Calculated properties

PrNi2As2 [No. 129]
functional: a learned potential, at 300 K with vibrations, on a structure that the potential relaxed and DFT didn't
V(300 K) from an ML potential including phonons: 16.55 Å³/atom

Ir5Zn2SiB2 [No. 127]
functional: a learned potential, at 300 K with vibrations, on a structure that the potential relaxed and DFT didn't
V(300 K) from an ML potential including phonons: 12.37 Å³/atom

Ce2Ir2O7 [Fd-3m]
functional: a learned potential, at 300 K with vibrations, on a structure that the potential relaxed and DFT didn't
V(300 K) from an ML potential including phonons: 12.39 Å³/atom

K6NaAuSe3 [No. 186]
functional: a learned potential, at 300 K with vibrations, on a structure that the potential relaxed and DFT didn't
V(300 K) from an ML potential including phonons: 32.65 Å³/atom